Computed values

formula; symmetry; method; real dielectric function ε1(633 nm); ε″(633 nm)
Pd4Ga3Si; No. 146; DFT (r2SCAN); 6.8; 29
Mg4Pd2Zn3; No. 164; DFT (r2SCAN); -5.6; 24
Hf4BN2; No. 63; DFT (r2SCAN); -0.91; 17
CaPd2SnSb; No. 129; DFT (r2SCAN); -9.5; 9.1
Os3AlSi2; No. 123; DFT (r2SCAN); 3.8; 2.1
Ta4W3Pt; Pmmm; DFT (r2SCAN); -7.3; 32
USbAs; No. 129; DFT (r2SCAN); 2.2; 19
Sc2Rh3Zn2; No. 12; DFT (r2SCAN); -3.0; 18
Ba3Ag4As4; No. 71; r2SCAN+rVV10; 15; 7.2
Sc6Sb3As2Te; No. 12; DFT (r2SCAN); 8.2; 13
SrCoAl2; Cmcm; DFT (r2SCAN); -3.6; 11
V3WMo; No. 12; DFT (r2SCAN); -1.2; 27
DyNiSb2; No. 129; DFT (r2SCAN); -2.0; 8.9
Zn2Sb; No. 12; DFT (r2SCAN); -8.7; 31
Sr2AgGa4Al3; No. 115; DFT (r2SCAN); 2.3; 19
Pd5AgZn6; Cmmm; DFT (r2SCAN); -8.7; 8.1
CoRh2Ga3; No. 123; DFT (r2SCAN); 3.4; 16
ZrNbSnC; No. 164; DFT (r2SCAN); 2.5; 17
La4SnTe3; I4/mmm; r2SCAN+rVV10; 4.1; 8.5
TbCo4B; No. 191; DFT (r2SCAN); -5.8; 23
Sc3MgHf2; No. 123; DFT (r2SCAN); -2.7; 18
Sc4NiGa; No. 11; DFT (r2SCAN); -0.27; 18
Ti4Ru5Ge; No. 123; DFT (r2SCAN); 24; 34
Mg2Zr3Au3; No. 193; DFT (r2SCAN); -9.7; 29